formula	symmetry	theory	result
Ca2(SO3)2·H2O	Pbcn	r2SCAN	C11 96.9 GPa; C12 49.3 GPa; C13 55.8 GPa; C22 68.9 GPa; C23 33.6 GPa; C33 90.3 GPa
triclinic C$_{16}$H$_{20}$MnN$_{8}$O$_{6}$	#2	r2SCAN+rVV10	C45 6.3 GPa; C46 0.7 GPa; C56 -3.8 GPa
YAu2Si	Pnma	r2SCAN	C44 50.7 GPa; C55 57.2 GPa; C66 56.7 GPa
monoclinic HfTi$_{5}$N$_{5}$	#12	r2SCAN	C44 135 GPa; C55 156 GPa; C66 128 GPa; C15 -15.2 GPa; C25 7.1 GPa; C35 13.2 GPa
monoclinic Y$_{8}$PdGa$_{2}$	#12	r2SCAN	C44 41.9 GPa; C55 16.2 GPa; C66 37.9 GPa; C15 5.7 GPa; C25 -3.1 GPa; C35 -7.9 GPa
NbRhPt	Cmcm	r2SCAN	C44 125 GPa; C55 149 GPa; C66 110 GPa
triclinic C$_{2}$H$_{5}$N$_{3}$NaO$_{4}$PS	#2	r2SCAN+rVV10	C11 37.7 GPa; C12 21.6 GPa; C13 16.3 GPa; C22 38.5 GPa; C23 21.6 GPa; C33 42.6 GPa
triclinic C$_{8}$H$_{16}$Au$_{2}$N$_{8}$Pt	#2	r2SCAN+rVV10	C45 1.4 GPa; C46 2.7 GPa; C56 3.7 GPa